Simulation summary

tetragonal Al5Ti2Hf (I4/mmm, no. 139) by the Boltzmann equation for a metal (r2SCAN, scaled by Ziman's formula, with PBEsol's spin-orbit correction) => r2SCAN Ziman electron-phonon resistivity at 77 K, SOC-corrected where applicable 1.88 μΩ cm
V3FePd12 (P4/mmm) by r2SCAN + SOC => magnetocrystalline anisotropy coefficient 0.49 MJ/m³, magnetic anisotropy ΔE 0.18 meV per magnetic atom, μ₀H_K 4.1 T, magnetic hardness parameter √(K/(μ₀M_s²)) 2.61, BH_max limit 18 kJ/m³, spin magnetization 0.30 T
TiN/ZnS (110) interface by r2SCAN with HSE06 band edges (remark: this method failed a lab check: a barrier's change between two contacts on one III–V crystal; this method failed a lab check: a barrier's change between two nitrides or other such compounds on Si or Ge) => n-type SBH 1.24 eV, p-type SBH 2.11 eV
hexagonal Mo2K3O6F3 (P63/mmc, no. 194) by r²SCAN => Mo-site Vzz 10.0 ×10²¹ V/m², Mo quadrupolar asymmetry parameter ηQ 0.00, unsigned quadrupole coupling constant (QCC) of Mo 5.33 MHz, highest NQR transition frequency for Mo 1.60 MHz, O-site Vzz 1.95 ×10²¹ V/m², O quadrupolar asymmetry parameter ηQ 0.44
tetragonal Ga3Ru (P42/mnm, no. 136) by HSE06 + SOC => a-axis Seebeck coefficient αa (undoped, T = 600 K) 349 uV/K, a-axis Seebeck coefficient αa (undoped, T = 900 K) 298 uV/K, undoped c-axis Seebeck coefficient at 600 K 368 uV/K, undoped c-axis Seebeck coefficient at 900 K 300 uV/K
monoclinic PtFe2 (C2/m, no. 12) by r²SCAN => stiffness coefficient c46 9.7 GPa
triclinic SbPS (P1, no. 1) by r2SCAN+rVV10 (remark: without LO-TO splitting) => highest-frequency Γ mode without LO–TO splitting 454 cm^-1
orthorhombic Au2BaGeS4 (I222, no. 23) by r2SCAN and r2SCAN+rVV10 (remark: signs depend on the cell's orientation) => purely electronic Pockels coefficient r41 -1.62 pm/V, purely electronic Pockels coefficient r52 -1.41 pm/V, purely electronic Pockels coefficient r63 -1.33 pm/V